| formula | case | theory | remark | result |
|---|---|---|---|---|
| In$_{0.25}$Ga$_{0.75}$As/GaAs(001) heterojunction with an interfacial P_As defect | sheet concentration of 1.56×10¹⁴ atoms/cm² | HSE06 | - | E$_{seg}$ (relative to bulk GaAs) -0.01 eV; E$_{seg}$ (relative to bulk In$_{0.25}$Ga$_{0.75}$As) 0.00 eV; ΔE for solute transfer (bulk GaAs → bulk In$_{0.25}$Ga$_{0.75}$As) -0.01 eV; band offset shift (In$_{0.25}$Ga$_{0.75}$As − GaAs) 0.00 eV |
| substitutional C on the Ge/Si site at the NiSi$_{0.5}$Ge$_{0.5}$(010)/Si$_{0.5}$Ge$_{0.5}$(001) interface | sheet concentration of 0.81×10¹⁴ atoms/cm² | r2SCAN | another sort of site lies lower; an idealized interface; this method failed its lab check | E$_{seg}$ (relative to bulk Si$_{0.5}$Ge$_{0.5}$) -0.78 eV; E$_{seg}$ (relative to bulk NiSi$_{0.5}$Ge$_{0.5}$) -1.68 eV; change in n-type Schottky barrier height (doped − undoped) 0.00 eV |
| La segregated at the SiO$_{2}$/Si(111) interface on the Si site, abrupt interface model | sheet concentration of 0.49×10¹⁴ atoms/cm² | r2SCAN | an idealized interface; this method failed its lab check | segregation energy from bulk Si -3.31 eV |
| Ge_Si at the TaSi$_{2}$(10$\bar{1}$0)/Si(001) interface | sheet concentration of 1.12×10¹⁴ atoms/cm² | r2SCAN | the contact is strongly strained; an idealized interface; this method failed its lab check | segregation energy from bulk Si -0.06 eV; E$_{seg}$ (relative to bulk TaSi$_{2}$) -0.63 eV; impurity energy in bulk TaSi$_{2}$ relative to bulk silicon 0.57 eV |
| substitutional La on the Ni site at the NiSi(101)/Si(111) interface | sheet concentration of 0.97×10¹⁴ atoms/cm² | r2SCAN | another sort of site lies lower; an idealized interface; this method failed its lab check | E$_{seg}$ (relative to bulk NiSi) -4.59 eV; change in n-type Schottky barrier height (doped − undoped) -0.09 eV |
| Ge on (001) Si with Be substitution for either Ge or Si at the interface | sheet concentration of 1.69×10¹⁴ atoms/cm² | HSE06 | - | segregation energy from bulk Si -1.13 eV; segregation energy from bulk Ge 0.25 eV; E(impurity in Ge) − E(impurity in Si) -1.38 eV |
| Sn_Ga at the Pd(001)/GaAs(001) interface | sheet concentration of 1.56×10¹⁴ atoms/cm² | HSE06 | the reference site may not be converged; a lone dopant may differ; an idealized interface; the same calculation in r2SCAN failed its lab check on Si and Ge | E$_{seg}$ (relative to bulk GaAs) -1.34 eV |
| Cl_i at the TiSi(101)/Si(001) interface | sheet concentration of 0.84×10¹⁴ atoms/cm² | r2SCAN | another sort of site lies lower; an idealized interface; this method failed its lab check | segregation energy from bulk Si -0.98 eV; E$_{seg}$ (relative to bulk TiSi) -2.13 eV; change in n-type Schottky barrier height (doped − undoped) -0.12 eV |